compound  symmetry  method  result
Hf2Mo3Re  P63/mmc  r2SCAN  cell volume (Z = 2) 212.9 Å³
VFe₂P₂  Pbcm  PBE  cell volume 226.8 Å³; number of atoms in the cell 20
La5YAu4In2  I4mm  r2SCAN  cell volume 660.5 Å³; number of atoms in the cell 24
CdGaAlS₄  I4̄  r2SCAN  cell volume 318.6 Å³; number of formula units Z 2
CaLuZn  I4mm  r2SCAN  cell volume 160.2 Å³; number of formula units Z 2
Ca8La8CuCo7Nb8O48  P1  r2SCAN+U  cell volume 992.8 Å³; number of atoms in the cell 80; volume per atom 12.41 Å³
LiSnNO  Pmmn  r2SCAN  cell volume (8 atoms) 85.09 Å³; volume per atom 10.64 Å³
Zr₃TlN  Pm3̄m  r2SCAN+rVV10  cell volume 90.95 Å³; number of atoms in the cell 5